{"compound": "Ca11Cu4In9", "space_group": "Cmmm", "method": "r²SCAN", "worst-axis ρ0λ [×10⁻¹⁶ Ω m²]": 56.4}
{"compound": "La3Sn4", "space_group": "Cmcm", "method": "r²SCAN", "worst-axis ρ0λ [×10⁻¹⁶ Ω m²]": 60.0}